IrV2O7 [P-1]
functional: r2SCAN+rVV10
volume of the conventional unit cell: 202.6 Å³
number of atoms in the cell: 20

Hf₇Si [P2₁/m]
functional: r2SCAN
unit cell volume: 675.5 Å³
number of formula units Z: 4

TiMo₄ [C2/m]
functional: EAM (force field)
conventional cell volume (10 atoms): 159.9 Å³

BaGa₂GeS₆ [P3]
functional: r2SCAN
conventional cell volume: 711.9 Å³
number of formula units Z: 3

Ge₂CO₂ [I-4m2]
functional: PBE+D3(BJ)
conventional cell volume: 121.6 Å³
number of atoms in the cell: 10

Mg₂Hg₂ZnSe₅ [R3m]
functional: HSE06
volume of the unit cell (hexagonal axes, 30 atoms): 808.4 Å³

Ti₅Se₄ [I4/m]
functional: PBEsol
cell volume V: 315.4 Å³
number of atoms in the cell: 18
volume per atom: 17.52 Å³

BaCu₂GeS₃Se [P1]
functional: PBEsol
volume of the conventional unit cell (Z = 1): 177.6 Å³

AgAu₃Sn [Cm]
functional: PBEsol
conventional cell volume: 180.1 Å³
number of atoms in the cell: 10

Ta3Nb2Ru [Imma]
functional: r2SCAN
cell volume V (24 atoms): 410.6 Å³

rock-salt YSe [Fm-3m]
functional: PBE
volume of the unit cell: 192.2 Å³
number of formula units Z: 4

K₂AgTaS₄ [Fddd]
functional: PBE
cell volume V: 1868 Å³
number of formula units Z: 8
volume per atom: 29.19 Å³

ZrS₂ [R-3m]
functional: rVV10
conventional cell volume (hexagonal axes, 27 atoms): 628.0 Å³

Sr₂PtPd₃ [R-3m]
functional: r2SCAN
unit cell volume (hexagonal axes, Z = 3): 362.0 Å³
volume per atom: 20.11 Å³

CuHg₂InTe₄ [Cm]
functional: PBEsol
volume of the conventional unit cell (16 atoms): 510.1 Å³

MgGa₂Ge₂O₈ [Cmce]
functional: HSE06
cell volume (Z = 4): 542.9 Å³

NaAcF₄ [P3]
functional: r2SCAN
unit cell volume: 268.7 Å³
number of atoms in the cell: 18
volume per atom: 14.93 Å³

AsI₃ [P-31m]
functional: PET-OMat-S+D3(BJ) (machine-learned potential)
unit-cell volume (Z = 2): 295.7 Å³

GaAl3As2PBi [Cm]
functional: GFN1-xTB (tight binding)
cell volume: 406.1 Å³
number of atoms in the cell: 16
volume per atom: 25.38 Å³

GdYH₂O₂ [P4/nmm]
functional: r2SCAN
volume of the unit cell (Z = 4): 307.7 Å³

rock-salt TiN [Fm-3m]
functional: PBE
volume of the conventional unit cell: 76.86 Å³
number of formula units Z: 4

BaSrPdAg [C2]
functional: r2SCAN
volume of the unit cell (8 atoms): 250.4 Å³

Mg₂Sc₂InGaC₄ [I-42m]
functional: PBEsol
cell volume (20 atoms): 302.7 Å³

In₂TeSe [R3m]
functional: PBEsol+D3(BJ)
conventional cell volume (hexagonal axes): 361.7 Å³
number of atoms in the cell: 12
volume per atom: 30.14 Å³